Within r²SCAN+rVV10 shifted to the HSE06 gap, K4AgAuP2 (space group C2/m) is found to have a static refractive index n(0) of 2.58, an ε_∞ of 6.66, a real part of the complex refractive index at 589 nm of 3.38, an optical birefringence (λ → ∞) of 0.612, a birefringence (λ = 589 nm) of 1.637 and an absorption threshold for vertical transitions at α = 1 μm⁻¹ of 2.05 eV.
SrFeO2Br (space group C2/m) was studied in r²SCAN+U shifted to the HSE06 gap, where its static refractive index n(0) equals 1.90, its ε_∞ equals 3.60, its real part of the complex refractive index at 589 nm equals 1.95, its optical birefringence (λ → ∞) equals 0.110, its birefringence (λ = 589 nm) equals 0.133 and its ν_d equals 21.
Pu2O2BrCl (space group P4mm) was studied in r²SCAN+rVV10 shifted to the HSE06 gap, where its static refractive index n(0) equals 2.13, its ε_∞ equals 4.55, its real part of the complex refractive index at 589 nm equals 2.22, its optical birefringence (λ → ∞) equals 0.065, its birefringence (λ = 589 nm) equals 0.106 and its absorption threshold for vertical transitions at α = 1 μm⁻¹ equals 2.66 eV.
Within r²SCAN+rVV10 shifted to the HSE06 gap, Rb3KBr4 (space group Pm-3m) is found to have a static refractive index n(0) of 1.60, an ε_∞ of 2.57, a real part of the complex refractive index at 589 nm of 1.62, a ν_d of 38, an absorption threshold for vertical transitions at α = 1 μm⁻¹ of 5.55 eV and a calculated offset of the absorption onset above the band gap of 0.01 eV.
Within r²SCAN+U shifted to the HSE06 gap, Cr3TeO8 (space group P63mc) is found to have a static refractive index n(0) of 2.55, an ε_∞ of 6.53, an optical birefringence (λ → ∞) of 0.586, a birefringence (λ = 589 nm) of 0.740 and an absorption threshold for vertical transitions at α = 1 μm⁻¹ of 1.56 eV.
BaCuF4 (space group I4/mcm) was studied in r²SCAN shifted to the HSE06 gap, where its static refractive index n(0) equals 1.48, its ε_∞ equals 2.20, its real part of the complex refractive index at 589 nm equals 1.49, its optical birefringence (λ → ∞) equals 0.015, its birefringence (λ = 589 nm) equals 0.016 and its ν_d equals 82.
Within r²SCAN+U shifted to the HSE06 gap, Ca4VF10 (space group C2/m) is found to have a static refractive index n(0) of 1.49, an ε_∞ of 2.23, a real part of the complex refractive index at 589 nm of 1.50, an optical birefringence (λ → ∞) of 0.010, a birefringence (λ = 589 nm) of 0.010 and a ν_d of 84.
Within r²SCAN shifted to the HSE06 gap, chalcopyrite ZnGeP2 is found to have a static refractive index n(0) of 3.16, an ε_∞ of 9.96, a real part of the complex refractive index at 589 nm of 3.60, an optical birefringence (λ → ∞) of 0.022, a birefringence (λ = 589 nm) of 0.054 and an absorption threshold for vertical transitions at α = 1 μm⁻¹ of 2.37 eV. As measured, it has a refractive index of 3.09 (chalcopyrite), an electronic permittivity of 10.07 (chalcopyrite) and a size of the birefringence of 0.039 (single crystal, positive uniaxial).
KPbNpCl6 (space group P-31c) was studied in r²SCAN+rVV10 shifted to the HSE06 gap, where its static refractive index n(0) equals 1.72, its ε_∞ equals 2.95, its real part of the complex refractive index at 589 nm equals 1.75, its optical birefringence (λ → ∞) equals 0.064, its birefringence (λ = 589 nm) equals 0.071 and its ν_d equals 37.
Within r²SCAN shifted to the HSE06 gap, K2SrCu(NO2)6 (space group Fmmm) is found to have a static refractive index n(0) of 1.69, an ε_∞ of 2.84, a real part of the complex refractive index at 589 nm of 1.73, an optical birefringence (λ → ∞) of 0.075, a birefringence (λ = 589 nm) of 0.094 and a ν_d of 17.
Within r²SCAN+rVV10 shifted to the HSE06 gap, C10H11ClO4S (space group P21) is found to have a static refractive index n(0) of 1.71, an ε_∞ of 2.93, a real part of the complex refractive index at 589 nm of 1.74, an optical birefringence (λ → ∞) of 0.059, a birefringence (λ = 589 nm) of 0.061 and a ν_d of 31.
Within r²SCAN shifted to the HSE06 gap, CsKMo3O10 (space group P-1) is found to have a static refractive index n(0) of 1.95, an ε_∞ of 3.82, a real part of the complex refractive index at 589 nm of 2.01, an optical birefringence (λ → ∞) of 0.086, a birefringence (λ = 589 nm) of 0.090 and a ν_d of 25.
Within r²SCAN+rVV10 shifted to the HSE06 gap, Sc(NO3)3·5H2O (space group P-1) is found to have a static refractive index n(0) of 1.59, an ε_∞ of 2.51, a real part of the complex refractive index at 589 nm of 1.60, an optical birefringence (λ → ∞) of 0.170, a birefringence (λ = 589 nm) of 0.179 and a ν_d of 44.
Within r²SCAN+rVV10 shifted to the HSE06 gap, Cs2PbNp3S8 (space group R3m) is found to have a static refractive index n(0) of 2.21, an ε_∞ of 4.90, a real part of the complex refractive index at 589 nm of 2.39, an optical birefringence (λ → ∞) of 0.207, a birefringence (λ = 589 nm) of 0.303 and an absorption threshold for vertical transitions at α = 1 μm⁻¹ of 2.44 eV.
K4TlBr5 (space group I4/m) was studied in r²SCAN+rVV10 shifted to the HSE06 gap, where its static refractive index n(0) equals 1.74, its ε_∞ equals 3.04, its real part of the complex refractive index at 589 nm equals 1.79, its optical birefringence (λ → ∞) equals 0.025, its birefringence (λ = 589 nm) equals 0.035 and its ν_d equals 24.
Within r²SCAN+rVV10 shifted to the HSE06 gap, K2PaI2Br4 (space group C2/m) is found to have a static refractive index n(0) of 1.77, an ε_∞ of 3.14, a real part of the complex refractive index at 589 nm of 1.80, an optical birefringence (λ → ∞) of 0.045, a birefringence (λ = 589 nm) of 0.052 and a ν_d of 34.